{"formula": "BaSrMn2O6", "sg": "P-6m2, hexagonal", "xc": "LDA", "remark": "not the ground state", "total spin moment per formula unit [μB]": 5.75}